Formula, Symmetry, System, Theory, Remark, Result, experiment
Sc3.875As0.125C3, I-43d, random alloy, r2SCAN, -, mean Sc–C NN distance 2.26 Å; mean As–C NN distance 2.03 Å, -
C6H12N6O10Zn, P-1, -, r²SCAN+rVV10, without LO-TO splitting, top zone-centre optical mode 3640 1/cm, -
Al3GaAs3Sb, R3m, -, r2SCAN, -, electron effective mass 0.15 m_0, -
BiCl, C2/m, -, r²SCAN+rVV10, -, nearest-neighbour Bi–Cl distance 2.77 Å; shortest Bi–Bi distance 3.00 Å, -
Al2SiO5, I41/amd, -, r2SCAN, -, elastic shear modulus 120 GPa; Young's modulus 305 GPa, "Al2SiO5 (sillimanite, Pnma): shear modulus 92.86 GPa (single crystal, 298 K, Hill average from single-crystal elastic constants, Brillouin scattering), Young's modulus 235.9 GPa"
SnCuGd, P63mc, -, r2SCAN, -, bulk modulus B 82 GPa, -
Bi2Pd2Sr, P4/nmm, -, r²SCAN+rVV10, -, reflectance dip wavelength 490 nm; dip reflectivity R_dip 30 %, -
C7H3O2N2Cl, P-1, -, r²SCAN+rVV10, -, mean Bader atomic volume of carbon 9.9 Å³; mean Bader atomic volume of hydrogen 5.6 Å³; mean Bader atomic volume of oxygen 15.8 Å³; mean Bader atomic volume of nitrogen 15.1 Å³; mean Bader atomic volume of chlorine 28.9 Å³, -
InAu4Cu3, I4/mmm, -, r2SCAN, -, nearest-neighbour Cu–Au distance 2.66 Å; nearest-neighbour Au–In distance 2.83 Å, -
Cu3As, Pmmn, -, r2SCAN, -, resistivity–mean free path product along the worst axis 30.5 ×10⁻¹⁶ Ω m², -
Zn2SiSe4, I-4, temperature: 300, r2SCAN, -, c-axis lattice thermal conductivity at 300 K from the Boltzmann transport equation with r2SCAN 6.24 W/(m·K), -
MgLi2Si, P-43m, point defect P_Si, HSE06, -, (+1/0) donor level above the valence band 0.48 eV; (+1/0) donor level below the conduction band 0.02 eV, -